Computed values

| formula | space group | case | measured | functional | result |
|---|---|---|---|---|---|
| TiCoGe | P63/mmc, hexagonal | on the lattice of MnCoGe | - | PBEsol+DMFT | Sommerfeld coefficient γ 8.451 mJ/(mol K²) |
| Pt2GaSe3 | P-3m1, trigonal | - | - | r²SCAN+rVV10 | distance to the convex hull 73 meV/atom; cohesion energy 4.35 eV per atom; electronic DOS g(E_F) 0.21 per eV per atom; γ_band 3.00 mJ/(mol K²); crystallographic density D_x 9.68 g cm⁻³; formation energy with SOC -0.441 eV per atom |
| BaVO3 | Pm-3m, cubic | - | - | PBEsol+DMFT | Sommerfeld coefficient γ 8.855 mJ/(mol K²) |
| Sb3TeSe3 | I-43m | - | - | r²SCAN+rVV10, harmonic | maximum phonon wavenumber at the r2SCAN level 171 cm^-1; entropy of lattice vibrations at 298 K at the r2SCAN level 333.2 J/(mol K); max. imag. phonon freq. (r2SCAN, listed as negative, 0 if none) 0 cm^-1; 1D u_rms(Te) at 0 K (r2SCAN) 0.0446 Å; r2SCAN Te-projected mean phonon frequency ⟨ω⟩ 93 cm^-1; tellurium mean force constant ⟨F⟩ calculated with r2SCAN 78 N/m |
| L12 Ni3Ge | Pm-3m | - | - | PBEsol+DMFT at 600 K with a fixed double counting | minimum of the magnetic-ion character at the VBM and at the CBM (DMFT, 0 if gapless or if the gap is set by a wide band) 0.00 %; electronic heat capacity coefficient by DMFT 8 mJ/(mol K²) |
| Ti3NiS6 | R-3, rhombohedral | -1.5% uniaxial strain along [1-100] | unstrained Ni0.3333TiS2 (alloy): Sommerfeld coefficient 10 mJ/(mol K²) | PBEsol+DMFT | Sommerfeld coefficient γ 12.42 mJ/(mol K²) |
| ordered BaSe0.5S0.5 | Pmmn, orthorhombic | - | - | r²SCAN+rVV10 | entropy of lattice vibrations at 50 K 12.8 J/(mol K); entropy of lattice vibrations at 100 K 34.8 J/(mol K); entropy of lattice vibrations at 200 K 65.2 J/(mol K); entropy of lattice vibrations at 298 K 84.2 J/(mol K); entropy of lattice vibrations at 600 K 118.6 J/(mol K); entropy of lattice vibrations at 1000 K 144.0 J/(mol K) |
| Ti4InC2O | P-6m2, hexagonal | - | - | PBEsol+DMFT | Sommerfeld coefficient γ 8.416 mJ/(mol K²) |